First-principles data

1. TiPtCuAl [F-43m]: EAM (force field) unit cell volume 241.4 Å³, number of atoms in the cell 16
2. MgHg2Zn3S6 [P3m1]: MACE-MPA-0+D3(BJ) (machine-learned potential) unit cell volume 264.4 Å³, number of formula units Z 1, volume per atom 22.03 Å³